| Compound | Space group | Case | Functional | E$_{ads}$(S) from HSE06+D4 [eV] | HSE06+D4 adsorption energy difference (O minus S) [eV] |
|---|---|---|---|---|---|
| Ag$_2$HgSiTe$_4$ | I$\bar{4}$2m | (001)-oriented surface | the study of adsorption in HSE06+D4 (starting from r2SCAN+rVV10's structures) | 0.79 | 0.072 |